Calculated properties

VSb(PO₄)₂ [P2₁/m, monoclinic]
functional: r2SCAN + SOC
orbital moments (spins along b, V): -0.045 μB

CrNi7 [Fm-3m]
functional: r2SCAN + SOC
orbital moments (spins along a, Cr): 0.002 μB

CoRh₉Ir₂ [P4/mmm, tetragonal]
functional: r2SCAN + SOC
orbital moments (spins along c, Co): 0.059 μB
orbital moments (spins along a, Co): 0.068 μB

Hf3Co2Ir [P4/mmm]
functional: r2SCAN + SOC
orbital moments (spins along c, Co): 0.071 μB
orbital moments (spins along a, Co): 0.068 μB

BaLaCrO₄ [I4mm, tetragonal]
functional: r2SCAN + SOC
orbital moments (spins along c, Cr): -0.022 μB
orbital moments (spins along [1 −1 0], Cr): -0.024 μB

CeFe₉Si₄ [I4/mcm, tetragonal]
functional: r2SCAN + SOC
orbital moments (spins along c, Ce): -0.328 μB
orbital moments (spins along a, Ce): -0.295 μB

CsVP₂O₇ [P2₁/c, monoclinic]
functional: r2SCAN + SOC
orbital moments (spins along b, V): -0.030 μB

Y₂Fe₂Ir₃B₄ [Fmmm, orthorhombic]
functional: r2SCAN + SOC
orbital moments (spins along c, Fe): 0.051 μB

LuMn₂Ge₂ [I4/mmm, tetragonal]
functional: r2SCAN + SOC
orbital moments (spins along a, Lu): 0.001 μB

LaFe₂Al₅ [Immm, orthorhombic]
functional: r2SCAN + SOC
orbital moments (spins along c, La): -0.001 μB

BaNiSe2 [P4/nmm]
functional: r2SCAN + SOC
orbital moments (spins along c, Ni): 0.064 μB
orbital moments (spins along [110], Ni): 0.056 μB

V2Ru5SiB2 [P4/mbm]
functional: r2SCAN + SOC
orbital moments (spins along c, V): -0.010 μB
orbital moments (spins along a, V): -0.006 μB

Cu₂Mn₃TiS₈ [R3̄m, rhombohedral]
functional: r2SCAN + SOC
orbital moments (spins along c, Cu): 0.013 μB
orbital moments (spins along c, Ti): -0.005 μB
orbital moments (spins along a, Cu): 0.012 μB
orbital moments (spins along a, Ti): -0.006 μB

Nb2CoAl3 [P63/mmc]
functional: r2SCAN + SOC
orbital moments (spins along c, Co): 0.101 μB
orbital moments (spins along a, Nb): -0.003 μB
orbital moments (spins along a, Co): 0.067 μB

Hf₄Co₂IrCu [R3̄m, rhombohedral]
functional: r2SCAN + SOC
orbital moments (spins along c, Co): 0.071 μB
orbital moments (spins along c, Cu): 0.010 μB
orbital moments (spins along a, Co): 0.070 μB
orbital moments (spins along a, Cu): 0.008 μB

Ti2V2In [I4/mmm]
functional: r2SCAN + SOC
orbital moments (spins along c, Ti): 0.000 μB
orbital moments (spins along c, V): -0.019 μB
orbital moments (spins along a, Ti): -0.003 μB
orbital moments (spins along a, V): -0.018 μB

CuV₂S₄ [F4̄3m, cubic]
functional: r2SCAN + SOC
orbital moments (spins along a, V): -0.022 μB

La2Co2Ag [Cmmm]
functional: r2SCAN + SOC
orbital moments (spins along c, Co): 0.060 μB
orbital moments (spins along a, Co): 0.060 μB

Nb6FeIn [Pm-3]
functional: r2SCAN + SOC
orbital moments (spins along a, Fe): 0.050 μB

PdVS₂ [R3̄m, rhombohedral]
functional: r2SCAN + SOC
orbital moments (spins along a, Pd): 0.003 μB
orbital moments (spins along a, V): -0.008 μB

Fe2Ni8Rh [C2/m]
functional: r2SCAN + SOC
orbital moments (spins along b, Rh): 0.030 μB

Ce2Co15Ga2 [R-3m]
functional: r2SCAN + SOC
orbital moments (spins along c, Ce): -0.266 μB
orbital moments (spins along a, Ce): -0.255 μB

Ti₂Mn₃Ge [P6₃/mmc, hexagonal]
functional: r2SCAN + SOC
orbital moments (spins along c, Ti): -0.009 μB

Co₂RhGa₃ [P4/mmm, tetragonal]
functional: r2SCAN + SOC
orbital moments (spins along c, Co): 0.026 μB
orbital moments (spins along a, Co): 0.028 μB